Crystal, Symmetry, Case, Method, Mean NN distance [angstrom], "⟨dNN⟩ (Pd site, 12-fold coordination) [angstrom]"
hexagonal Ag5Pd, P-62m, at the lattice parameters of Ag5In, r²SCAN, 2.906, 2.930